Simulation summary

Formula, Symmetry, Theory, Average Bader volume per Ba atom [Å3], Average Bader volume per P atom [Å3], Average Bader volume per I atom [Å3]
tetragonal Ba8P5I, I-4, r2SCAN+rVV10, 28.7, 40.8, 45.1